{"formula": "Ca2Ag2Zn", "sg": "C2/m", "xc": "PET-OMat-S (machine-learned potential)", "unit-cell volume (Z = 2) [Å³]": 244.2}
{"formula": "Rb3CuI2", "sg": "Immm", "xc": "PBEsol", "unit cell volume (12 atoms) [Å³]": 558.8}
{"formula": "SnSi3", "sg": "R3m", "xc": "PBEsol", "unit cell volume (hexagonal axes) [Å³]": 279.8, "number of formula units Z": 3}
{"formula": "TaAu3", "sg": "Pmmn", "xc": "PBEsol", "cell volume V [Å³]": 135.2, "number of formula units Z": 2, "volume per atom [Å³]": 16.90}